## tetragonal Ba2MgZn3Si4 (space group P-4m2)
r2SCAN results
C11: 106 GPa
C12: 42.4 GPa
C13: 36.9 GPa
C33: 112 GPa
C44: 55.9 GPa
C66: 44.0 GPa

## tetragonal CaAgInF6 (space group P4_2nm)
r2SCAN results
C11: 74.9 GPa
C12: 63.9 GPa
C13: 60.6 GPa
C44: 10.4 GPa
C66: 53.0 GPa

## tetragonal Ni7ZnP2 (space group I4/mmm)
r2SCAN results
C11: 296 GPa
C12: 148 GPa
C13: 156 GPa
C33: 281 GPa
C44: 95.3 GPa
C66: 91.2 GPa

## tetragonal scandium digermanide (space group I4_1/amd)
r2SCAN results
C11: 177 GPa
C12: 62.4 GPa
C13: 53.3 GPa
C33: 109 GPa
C44: 64.7 GPa
C66: 86.5 GPa

## orthorhombic Ti3Co2Si3 (space group Cmcm)
r2SCAN results
C11: 266 GPa
C12: 148 GPa
C13: 86.1 GPa
C22: 286 GPa
C23: 98.7 GPa
C33: 333 GPa

## tetragonal TaCl4F (space group I-4)
r2SCAN+rVV10 results
C16: -2.0 GPa

## tetragonal Ti2Co2PdAl5 (space group P4/mbm)
r2SCAN results
C11: 185 GPa
C12: 157 GPa
C13: 97.7 GPa
C33: 268 GPa
C44: 100 GPa
C66: 80.6 GPa

## orthorhombic Rh3IrAl4 (space group Pmmm)
r2SCAN results
C44: 99.1 GPa
C55: 127 GPa
C66: 127 GPa